{"compound": "BaS2O3", "space_group": "P21/m", "method": "r2SCAN+rVV10", "cell volume [Å³]": 223.6, "number of atoms in the cell": 12}
{"compound": "Pb3Hf5O", "space_group": "P63/mcm", "method": "PBEsol", "unit cell volume (Z = 2) [Å³]": 349.4}
{"compound": "SnGa2Zn", "space_group": "Cmcm", "method": "r2SCAN", "volume of the conventional unit cell [Å³]": 317.8, "number of atoms in the cell": 16, "volume per atom [Å³]": 19.86}
{"compound": "Sn2GeSi", "space_group": "P-4m2", "method": "LDA", "cell volume [Å³]": 108.0, "number of formula units Z": 1}
{"compound": "yttrium oxide iodide", "space_group": "P4/nmm", "method": "r2SCAN+rVV10", "cell volume V [Å³]": 141.5, "number of formula units Z": 2}
{"compound": "SnZn2SiSbP3", "space_group": "P1", "method": "r2SCAN", "unit cell volume [Å³]": 181.2, "number of formula units Z": 1}
{"compound": "Si2CO6", "space_group": "C222", "method": "PBEsol", "cell volume V (18 atoms) [Å³]": 209.7}
{"compound": "larnite (calcium orthosilicate)", "method": "r2SCAN", "unit cell volume [Å³]": 343.3, "number of atoms in the cell": 28, "volume per atom [Å³]": 12.26}
{"compound": "Hf6Pd4Pt3Ge4As3", "space_group": "R3", "method": "r2SCAN", "cell volume (hexagonal axes, Z = 3) [Å³]": 1186}
{"compound": "VTiH4", "space_group": "P4/mmm", "method": "r2SCAN", "cell volume [Å³]": 41.16, "number of formula units Z": 1, "volume per atom [Å³]": 6.860}
{"compound": "W2VGe3Si3", "space_group": "Cm", "method": "PET-OMAD-S (machine-learned potential)", "unit cell volume (Z = 2) [Å³]": 250.0, "volume per atom [Å³]": 13.89}
{"compound": "MoCrInC", "space_group": "P-6m2", "method": "PBEsol", "unit cell volume [Å³]": 107.0, "number of formula units Z": 2, "volume per atom [Å³]": 13.38}